HSE06+D3 gives Sb4Te3Se3 [R3m] a theoretical min. direct gap of 0.24 eV, a crystal density of 6.60 g/cc and a decomposition energy ΔEd (compound minus competing phases) of 2 meV per atom.
r2SCAN predicts that Dion–Jacobson layered perovskite CsBa2Ta3O10 has an average Bader volume per Cs atom of 34.9 Å3, an average Bader volume per Ba atom of 20.8 Å3, an average Bader volume per Ta atom of 9.6 Å3 and an average Bader volume per O atom of 14.4 Å3.
r2SCAN predicts that dicobalt germanide (Co2Ge) [#62] has a principal EFG component Vzz at the Ge site of 7.69 ×10²¹ V/m², a ηQ(Ge) of 0.18, a magnitude of the Ge quadrupole coupling constant of 36.5 MHz and a highest NQR transition frequency for Ge of 6.06 MHz.
r2SCAN gives Rb2MgH4 [#62] an E_hull of 27 meV per atom, an E_coh per atom of 2.09 eV atom⁻¹ and a crystal density of 2.31 g/cc.